{"compound": "Ga2Ir2Si", "space_group": "P-3m1, no. 164", "method": "HSE06 hybrid DFT", "computed band gap [eV]": 0.00}
{"compound": "WFeCl7", "space_group": "P1, no. 1", "method": "HSE06+D3(BJ)", "computed band gap [eV]": 0.89}
{"compound": "ordered Hg0.75Zn0.25S0.25Te0.75", "space_group": "R3m, no. 160", "method": "evGW@r2SCAN", "computed band gap [eV]": 0.37}
{"compound": "Mn3LiBr8", "space_group": "R-3m, no. 166", "method": "HSE06 hybrid DFT", "computed band gap [eV]": 0.00}